Calculations on PdCu$_{3}$Be$_{4}$ intermetallic (space group I4/mmm, no. 139) with r2SCAN, for the best-conducting or the mean polarisation (remark: above a zero of ε1 at 3.60 eV that is too damped to count) yield a ħω_p of the lowest plasmon (most conductive polarisation or polarisation average) of 16.44 eV. With rVV10, we obtain for ZrSn2S3Se3 (space group P3m1) (+1% biaxial strain in the (0001) plane, other dimensions held) a strain energy of 2.112 meV atom⁻¹ and a mean in-plane normal stress in the tension-positive convention of 1.312 GPa. With HSE06+D3, we obtain for Pb24O23Te (space group Amm2) a magnetic moment of 0.00 μ_B/atom. With r²SCAN, we obtain for HfNiGa (space group P-62c) a ρλ along the worst axis of 143 ×10⁻¹⁶ Ω m².